crystal	symmetry	method	remark	total spin moment [μB/formula unit]
PdCo	R-3m, #166	WC	-	2.20
Ba3PdHf2O9	P-3m1	r²SCANh	-	0.00
Co2H3	C2/m, #12	DFT-r2SCAN	-	0.00
SrBON	P2_1/c, #14	DFT-r2SCAN	-	0.00
Cd5RhTb6	Immm, #71	DFT-r2SCAN	4f moments left out	0.00
Cu2Ni2Co	I4/mmm, #139	DFT-PBEsol	other calculations of this phase find no net moment	2.43
In2AuCoLi4	R3m, #160	DFT-PBEsol	-	0.45
NiHfB2O6	Pnn2, #34	r²SCAN+U	-	0.00
WTiB2	Pmc2_1, #26	DFT-PBEsol	-	0.00
NiPt2Fe	P2/m, #10	DFT (LDA)	another spin order may be lower	4.26
h-yttrium manganite	P6_3cm, #185	revPBE+D3	in its own antiferromagnetic order	0.00
Mn2NiI6	C2/m, #12	r²SCAN+U+rVV10	-	8.00
Ga3Ir4NiY2	P-4m2, #115	DFT-r2SCAN	-	0.74
SmCo3B2	P6/mmm	PBEsol+SOC	other calculations of this phase find no net moment	4.81
LuSc3O6	R-3m	DFT-r2SCAN	-	0.00
FeMn5Pt6	C2/m, #12	HSEsol	not the ground state	26.32
NiSb3	Im-3, #204	r²SCAN+rVV10	-	0.00
Ga2Ti2N	P6_3/mmc, #194	DFT-r2SCAN	-	0.00
AuRb8CsO	Cmcm, #63	DFT-r2SCAN	-	0.00
BPSe3	P-3, #147	r²SCAN+rVV10	-	0.00
NaYTe2O6	P2_1/c, #14	DFT-r2SCAN	-	0.00
Cu2CdGeTe2Se2	Fmm2	r²SCAN+rVV10	-	0.00
SrK2Te	I4/mmm, #139	r²SCAN+rVV10	the magnetic order is undecided	0.3
Nb15CaN16	Fmm2, #42	DFT-r2SCAN	-	0.00